BiAsO₃ (Pc); r2SCAN+D4; total magnetic moment: 0.00 μB per formula unit
PaAsTe (P4/nmm); r2SCAN+rVV10 (remark: the magnetic order is undecided); total magnetization per formula unit: 0.00 Bohr magnetons
Mn₂Pd₃Sn (C2/m); r²SCAN (remark: the magnetic order is undecided); total spin moment: 0.00 μB per formula unit
NaNb₈In (Pmma); r2SCAN+rVV10; net magnetic moment: 0.00 μB per formula unit
hexagonal Ti₆Sn₅; r²SCAN; total magnetization per formula unit: 0.00 Bohr magnetons
BeCo (Pm3̄m); revTPSS; magnetic moment per formula unit: 0.36 μB
Au₃O₄ (P2₁/c); r²SCAN; magnetic moment per formula unit: 0.57 μB
La₄Cu₆MnS₁₀ (P1̄); PBE0 (remark: in its own antiferromagnetic order); magnetic moment per formula unit: 0.00 μB
LiBeBr₃ (C222₁); r2SCAN+rVV10; total magnetization: 0.00 μB per formula unit
Li₃Ni₁₀Mn₂O₁₆ (P222₁); r2SCAN+U; total spin moment: 0.00 μB per formula unit
NiCu (C2/m); GGA-PBE; total spin moment: 0.24 μB/formula unit
AgGeBr₃ (R3c); vdW-DF-cx; magnetic moment: 0.00 μB per formula unit
Li₂CdGeO₄ (I4̄2m); HSE; net magnetic moment: 0.00 μB/formula unit
FePtNi₂ (P3m1); GGA-PBEsol (remark: another spin order may be lower); total magnetic moment: 4.45 μB per formula unit
monoclinic sodium nickel dioxide; r2SCAN+U+rVV10; magnetic moment per formula unit: 0.00 μB
Lu(NH₃)I₃ (Pm); r2SCAN+D3; net moment: 0.00 μB/formula unit
Ca₂CrNiO₆ (P4/mmm); GGA-PBEsol (remark: another spin order may be lower); net magnetic moment: 0.81 μB per formula unit
NiTaF₆ (I4/mmm); r²SCAN (remark: another spin order may be lower); magnetic moment: 1.00 μB per formula unit
AcTaO4 (P21/c); r²SCAN; magnetic moment per formula unit: 0.00 μB
L12 PtFe3 (Pm-3m); r2SCAN+rVV10; total magnetization per formula unit: 9.31 Bohr magnetons
KScO2 (R-3m); HSE; magnetic moment: 0.00 μB/formula unit
CsCl-type CsI (Pm-3m); r2SCAN+rVV10; magnetic moment per formula unit: 0.00 μB
La₂ReO₅N (Pc); r²SCAN; magnetic moment per formula unit: 0.00 μB
CsGdCdSe3 (Cmcm); PBE+D3 (remark: in its own antiferromagnetic order); net moment per formula unit: 0.00 μB